{"formula": "ScGaSiO5", "sg": "P-1", "xc": "r2SCAN", "magnetic moment [μB per formula unit]": 0.00}
{"formula": "ScIn(BO3)2", "sg": "R-3", "xc": "r2SCAN", "total magnetic moment [μB per formula unit]": 0.00}
{"formula": "YVO3", "sg": "P63cm", "xc": "r2SCAN+U", "net magnetisation per formula unit [μ_B]": 0.00}
{"formula": "cubic boron arsenide", "sg": "F-43m", "xc": "HSEsol", "total spin moment [μB/formula unit]": 0.00}